DFT results

| Crystal | Symmetry | System | Functional | Result |
|---|---|---|---|---|
| AlB2-type ScB₂ | - | Mo_{Sc}, 1 out of 18 | MS1 | average DOS within approximately ±0.4 eV of the Fermi level 0.248 states/eV per atom |
| Cr1 Np2 S6 Tl3 | C2/m, No. 12 | - | r2SCAN meta-GGA | effective mass mn* for electrons 11° away from the a axis 1.9 m₀; me* along b 2.4 m₀; electron effective mass at 11° from the normal to the ab plane 6.0 m₀ |